[PET-OMat-S (machine-learned potential)] WTeMo2O12 (P4): volume of the conventional unit cell = 219.2 Å³, number of formula units Z = 1
[r²SCAN] CsClF2 (I4/mcm, no. 140): volume of the conventional unit cell (16 atoms) = 372.5 Å³, volume per atom = 23.28 Å³
[GFN1-xTB (tight binding)] In2Al4As5P (P3m1, no. 156): volume of the conventional unit cell (12 atoms) = 275.8 Å³
[HSE] HgP2 (P43212, no. 96): volume of the conventional unit cell (Z = 8) = 552.2 Å³
[GGA-PBE] CoNi3Si8 (R-3m, no. 166): volume of the conventional unit cell (hexagonal axes) = 475.3 Å³, number of formula units Z = 3, volume per atom = 13.20 Å³
[PET-MAD-S 1.6 (machine-learned potential)] Ga3Al4As6Sb (Imm2, no. 44): volume of the conventional unit cell = 664.3 Å³, number of formula units Z = 2
[rMS-RPBEl] antiperovskite Sc3InN: volume of the conventional unit cell (Z = 1) = 90.58 Å³
[PET-OMAD-S (machine-learned potential)] RbSrCl2Br (P4/mbm, no. 127): volume of the conventional unit cell (Z = 2) = 343.2 Å³, volume per atom = 34.32 Å³
[rev-vdW-DF2] Ge2NCl (Pmn21): volume of the conventional unit cell = 142.4 Å³, number of formula units Z = 2
[GGA-PBEsol] SrCaAu2In8 (Pmm2, no. 25): volume of the conventional unit cell = 299.5 Å³, number of atoms in the cell = 12
[vdW-DF-cx] GeSnSeTe (P4/mmm): volume of the conventional unit cell = 109.6 Å³, number of atoms in the cell = 4, volume per atom = 27.39 Å³
[r²SCAN] Pb3HgS2Te2 (P3m1): volume of the conventional unit cell = 296.8 Å³, number of formula units Z = 1
[GGA-PBEsol] Zn2In2GaGe (P1): volume of the conventional unit cell (Z = 1) = 117.0 Å³, volume per atom = 19.50 Å³
[LAK] LiSnP (P63mc, no. 186): volume of the conventional unit cell (Z = 2) = 147.6 Å³
[MACE-MPA-0 (machine-learned potential)] Pd5Si2 (C2/c, no. 15): volume of the conventional unit cell = 418.9 Å³, number of atoms in the cell = 28, volume per atom = 14.96 Å³
[rev-vdW-DF2] CsGdCdSe3 (Cmcm, no. 63): volume of the conventional unit cell (Z = 4) = 756.2 Å³